Simulation summary

| formula | symmetry | system | method | remark | result | experiment |
|---|---|---|---|---|---|---|
| hexagonal In1 N2 Ti3 | P63/mmc | - | r2SCAN, quasi-harmonic to first order, at constant pressure, with the electrons' part, if any | - | CP (r²SCAN, T = 300 K) 124.2 J/(mol K) | - |
| monoclinic Am2 C3 N6 | C2/m | - | DFT-r2SCAN | - | convex hull distance ΔE_hull 0.0 meV/atom; cohesive energy 5.77 eV per atom; total density of states (TDOS) at EF 0.11 per eV per atom; bare linear specific-heat coefficient γb 3.0 mJ/(mol K²); ρ 6.62 g/cc; spin-orbit-corrected formation energy per atom -0.691 eV per atom | - |
| Au8Al3:Ni (13 Ni_Au per 32 Au sites) | - | - | DFT-r2SCAN | it fails the test of stability | volume change relative to the constituent elements -3.44 %; heat of formation -0.301 eV/atom; ΔE vs. competing phases 0.074 eV/atom | - |
| hexagonal B1 Fe4 Hf1 | P6/mmm | - | DFT-r2SCAN | - | convex hull distance ΔE_hull 155 meV/atom; cohesive energy 5.38 eV per atom; total density of states (TDOS) at EF 0.49 per eV per atom; bare linear specific-heat coefficient γb 6.96 mJ/(mol K²); ρ 9.44 g/cc; spin-orbit-corrected formation energy per atom -0.179 eV per atom | - |
| amorphous Ga30S70 | - | - | r2SCAN+rVV10 | a learned potential made the glass | phonon contribution to the entropy at 300 K 3.67 k_B per atom; ZPE 41.8 meV/atom | - |
| orthorhombic As1 Pt6 Sb1 Sr2 | Pmmn | - | DFT-r2SCAN | - | convex hull distance ΔE_hull 21 meV/atom; cohesive energy 5.08 eV per atom; total density of states (TDOS) at EF 0.37 per eV per atom; bare linear specific-heat coefficient γb 8.7 mJ/(mol K²); ρ 12.04 g/cc; spin-orbit-corrected formation energy per atom -0.728 eV per atom | - |
| monoclinic Ge13 P1 Pt1 Si17 | Pm | - | DFT-r2SCAN | - | convex hull distance ΔE_hull 50 meV/atom; cohesive energy 4.35 eV per atom; total density of states (TDOS) at EF 0.07 per eV per atom; bare linear specific-heat coefficient γb 4.8 mJ/(mol K²); ρ 4.08 g/cc; spin-orbit-corrected formation energy per atom -0.013 eV per atom | - |
| Ba2Pd5P | I4mm | - | DFT-r2SCAN | - | convex hull distance ΔE_hull 59 meV/atom; cohesive energy 4.20 eV per atom; total density of states (TDOS) at EF 0.23 per eV per atom; bare linear specific-heat coefficient γb 4.40 mJ/(mol K²); ρ 7.73 g/cc | - |
| Mn2Ni2Al7 | C2/m | - | PBEsol+DMFT | - | Sommerfeld parameter γ 16.87 mJ/(mol K²) | - |
| triclinic As2 Cs2 Cu1 Ni1 | P1 | - | PBEsol+DMFT | - | Sommerfeld parameter γ 10.446 mJ/(mol K²) | - |
| Hf4Mn | Ibam | -1% biaxial strain in the (001) plane | PBEsol+DMFT | - | Sommerfeld parameter γ 18.085 mJ/(mol K²) | - |
| tetragonal Rh1 Ru1 | P4/mmm | - | DFT-PBEsol | - | average linear thermal expansion coefficient at 300 K 7.501 ×10⁻⁶ K⁻¹; Grüneisen parameter at 300 K 2.425; isobaric heat capacity at 300 K 49.14 J/(mol K); entropy at 298.15 K 61.10 J/(mol K) | - |
| Hf8CoAu2 | C2/m | - | DFT-r2SCAN | - | convex hull distance ΔE_hull 69 meV/atom; cohesive energy 5.94 eV per atom; total density of states (TDOS) at EF 0.57 per eV per atom; bare linear specific-heat coefficient γb 14.9 mJ/(mol K²); ρ 14.08 g/cc; spin-orbit-corrected formation energy per atom -0.279 eV per atom | - |
| orthorhombic Au1 La1 Pt1 Sr1 | Amm2 | - | DFT-r2SCAN | - | convex hull distance ΔE_hull 72 meV/atom; cohesive energy 4.68 eV per atom; total density of states (TDOS) at EF 0.72 per eV per atom; bare linear specific-heat coefficient γb 6.84 mJ/(mol K²); ρ 9.51 g/cc; spin-orbit-corrected formation energy per atom -0.957 eV per atom | - |
| BaCdGe | P63/mmc | - | DFT-r2SCAN | - | convex hull distance ΔE_hull 0.0 meV/atom; cohesive energy 2.91 eV per atom; total density of states (TDOS) at EF 0.09 per eV per atom; bare linear specific-heat coefficient γb 0.63 mJ/(mol K²); ρ 5.83 g/cc | - |
| cubic O1 Sc3 Zn1 | Pm-3m | - | r2SCAN, harmonic, at constant volume | - | harmonic heat capacity at 298 K by r2SCAN 109.0 J/(mol K) | - |
| orthorhombic Pt4 Sc3 Si4 | Immm | - | DFT-r2SCAN | - | convex hull distance ΔE_hull 21 meV/atom; cohesive energy 6.01 eV per atom; total density of states (TDOS) at EF 0.32 per eV per atom; bare linear specific-heat coefficient γb 8.2 mJ/(mol K²); ρ 9.60 g/cc; spin-orbit-corrected formation energy per atom -1.139 eV per atom | - |
| cubic Au2 In1 Pd1 | F-43m | - | DFT-r2SCAN | - | convex hull distance ΔE_hull 34 meV/atom; cohesive energy 3.61 eV per atom; total density of states (TDOS) at EF 0.31 per eV per atom; bare linear specific-heat coefficient γb 2.92 mJ/(mol K²); ρ 14.58 g/cc; spin-orbit-corrected formation energy per atom -0.279 eV per atom | - |
| tetragonal Ni5 Pt4 | I4/mmm | (1 0 0) surface, 15.6 Å film | PBEsol+DMFT | - | Sommerfeld parameter γ 92.97 mJ/(mol K²) | - |
| B2 ScRu | Pm-3m | - | DFT-PBEsol | - | average linear thermal expansion coefficient at 300 K 8.897 ×10⁻⁶ K⁻¹; Grüneisen parameter at 300 K 1.680; isobaric heat capacity at 300 K 48.54 J/(mol K); entropy at 298.15 K 63.62 J/(mol K) | - |
| rhombohedral LiNbO3 | R3c | - | r2SCAN+rVV10, quasi-harmonic to first order, at constant pressure, with the electrons' part, if any | - | CP (r²SCAN, T = 300 K) 96.0 J/(mol K) | heat capacity 96 J/(mol K) (single crystal, 298 K, near-stoichiometric composition) |
| rhombohedral Ag6 F8 Rh1 | R-3m | - | DFT-r2SCAN | - | convex hull distance ΔE_hull 77 meV/atom; cohesive energy 3.20 eV per atom; total density of states (TDOS) at EF 0.20 per eV per atom; bare linear specific-heat coefficient γb 7.0 mJ/(mol K²); ρ 7.06 g/cc | - |
| CuSn:Sb (2 Sb_Sn per 10 Sn sites) | - | - | DFT-r2SCAN | - | volume change relative to the constituent elements -5.80 %; heat of formation -0.0369 eV/atom; ΔE vs. competing phases 0.0046 eV/atom | - |
| Y6Ni2Bi | Immm | - | DFT-r2SCAN | - | convex hull distance ΔE_hull 58 meV/atom; cohesive energy 4.42 eV per atom; total density of states (TDOS) at EF 0.85 per eV per atom; bare linear specific-heat coefficient γb 18.09 mJ/(mol K²); ρ 5.99 g/cc; spin-orbit-corrected formation energy per atom -0.380 eV per atom | - |